{"formula": "Sc2InIrO8", "sg": "Cmmm, #65", "xc": "r2SCAN meta-GGA", "remark": "may be too low, without LO-TO splitting", "maximum phonon frequency [cm-1]": 784}
{"formula": "Hf2Co4Ga3", "sg": "C2/m, #12", "xc": "r2SCAN meta-GGA", "⟨q_Bader⟩(Hf) [e]": 1.49, "⟨q_Bader⟩(Co) [e]": -0.62, "⟨q_Bader⟩(Ga) [e]": -0.17}